First-principles data

Compound & Symmetry & Theory & Result \\
\hline
Li2AcV2O6 & I4/mmm & PBEsol+DMFT at 600 K, paramagnetic & largest DMFT instantaneous local moment m_inst along the spin quantisation axis 1.72 μ_B; maximum persistent local moment μ_loc (one Cartesian component, paramagnetic DMFT) 1.18 μ_B; DMFT spectral gap in the paramagnetic state 0.0 eV \\
ilmenite-type manganese metastannate & - & PBEsol+DMFT at 600 K, paramagnetic & largest DMFT instantaneous local moment m_inst along the spin quantisation axis 4.87 μ_B; maximum persistent local moment μ_loc (one Cartesian component, paramagnetic DMFT) 4.86 μ_B; paramagnetic DFT+DMFT gap 2.8 eV \\